First-principles data

When PtAl$_{5}$ [P$\bar{3}$m1, #164] is calculated with PET-OMat-S (machine-learned potential), the unit cell volume (6 atoms) is 96.75 Å³.
When CaV$_{4}$CoInSi [Pmma, #51] is calculated with r2SCAN, the unit cell volume is 1100 Å³, the number of formula units Z is 8 and the volume per atom is 17.19 Å³.
When Mn$_{12}$In$_{4}$B$_{3}$ [Im$\bar{3}$m, #229] is calculated with r2SCAN, the cell volume (38 atoms) is 560.5 Å³ and the volume per atom is 14.75 Å³.
When ordered Ta$_{3.5}$Nb$_{0.5}$Pt [Amm2, #38] is calculated with HSE06, the unit cell volume is 348.3 Å³, the number of atoms in the cell is 20 and the volume per atom is 17.42 Å³.